Simulation summary

Q: What does r2SCAN and r2SCAN+rVV10 give for In$_5$As$_3$Se$_3$ [Pmm2]?
A: The maximum polar-mode LO frequency ω$_{LO}$ is 248 cm⁻¹.